Task: estimate the PET-OMAD-S (machine-learned potential) result for AlB2-type VB2.
Answer: conventional cell volume (3 atoms) 22.99 Å³

Q: What does r2SCAN+D3(BJ)-ATM give for TiBaO3 (space group C2/c)?
A: The unit-cell volume is 706.0 Å³, the number of atoms in the cell is 40 and the volume per atom is 17.65 Å³.

Task: estimate the rigid-ion Morse (force field) result for ZrGeO4 (space group Cmmm).
Answer: cell volume (12 atoms) 132.7 Å³ and volume per atom 11.06 Å³

Task: estimate the DFT-PBEsol result for PtAuAgIn (space group P42/mmc).
Answer: unit-cell volume 136.2 Å³ and number of formula units Z 2

Q: What does DFT (r2SCAN) give for In5NP3As (space group Cm)?
A: The unit cell volume (20 atoms) is 477.1 Å³.

Task: estimate the DFT (r2SCAN) result for TaCoPd6 (space group P-6m2).
Answer: unit cell volume 117.9 Å³ and number of atoms in the cell 8

Task: estimate the hybrid DFT (HSE06) result for BaSr2P2O8 (space group R-3m).
Answer: volume of the unit cell (hexagonal axes) 524.2 Å³ and number of formula units Z 3

Task: estimate the DFT-PBEsol result for Pd3ZrSc2 (space group Immm).
Answer: unit cell volume 220.2 Å³ and number of atoms in the cell 12

Q: What does DFT (r2SCAN) give for AgCuTi4 (space group P4/mmm)?
A: The unit-cell volume is 96.84 Å³ and the number of formula units Z is 1.

Task: estimate the r2SCAN+D3(BJ) result for Mo3ReS4Te4 (space group Pm).
Answer: volume of the conventional unit cell 255.7 Å³ and number of atoms in the cell 12

Q: What does DFT (r2SCAN) give for CrKRb2H6 (space group Fm-3m)?
A: The unit cell volume (40 atoms) is 650.0 Å³.

Task: estimate the AM05 result for hexagonal CrH (space group P63/mmc).
Answer: conventional cell volume (4 atoms) 25.96 Å³

Task: estimate the r2SCAN+rVV10 result for Ce3LiK3S8 (space group R-3m).
Answer: unit cell volume (hexagonal axes) 1233 Å³ and number of formula units Z 3

Q: What does rev-vdW-DF2 give for Ba4AsO2 (space group R-3m)?
A: The unit cell volume (hexagonal axes, 21 atoms) is 673.7 Å³ and the volume per atom is 32.08 Å³.

Task: estimate the optB86b-vdW result for tetragonal Mo2N.
Answer: volume of the unit cell 143.4 Å³ and number of atoms in the cell 12

Q: What does DFT (r2SCAN) give for CrGaMgS4 (space group Imma)?
A: The unit cell volume (28 atoms) is 536.8 Å³.

Task: estimate the hybrid DFT (HSE06) result for WCu (space group P63/mmc).
Answer: volume of the unit cell (Z = 2) 59.87 Å³ and volume per atom 14.97 Å³

Q: What does DFT-PBEsol give for Ir4BaB4 (space group P42/n)?
A: The unit cell volume (18 atoms) is 237.6 Å³.

Q: What does DFT (r2SCAN) give for Ga2Au4TiSc (space group P4/mmm)?
A: The volume of the unit cell (Z = 1) is 136.9 Å³.

Q: What does r2SCAN+rVV10 give for PbMgTeO6 (space group P-31c)?
A: The unit cell volume (Z = 2) is 216.7 Å³.

Task: estimate the DFT-PBEsol result for ordered HfAl0.5Ga2.5 (space group Cmmm).
Answer: unit-cell volume 264.2 Å³ and number of atoms in the cell 16

Q: What does r2SCAN+SOC give for CaBa2SbBr2Cl (space group P4/mmm)?
A: The cell volume V (Z = 1) is 282.0 Å³ and the volume per atom is 40.29 Å³.

Task: estimate the MS-B86bl result for CuSrSi (space group P4/nmm).
Answer: conventional cell volume 132.0 Å³ and number of formula units Z 2

Task: estimate the MACE-MPA-0 (machine-learned potential) result for SiSn (space group P63/mmc).
Answer: unit-cell volume (4 atoms) 92.51 Å³